Computed values

Q: What does r2SCAN give for tetragonal CuGaMg$_{2}$S$_{4}$ (I$\bar{4}$2m)?
A: The per-axis rms displacement of Cu atoms from equilibrium at 0 K is 0.055 angstrom, the per-axis rms displacement of Mg atoms from equilibrium at 0 K is 0.059 angstrom, the per-axis rms displacement of Ga atoms from equilibrium at 0 K is 0.044 angstrom and the per-axis rms displacement of S atoms from equilibrium at 0 K is 0.052 angstrom.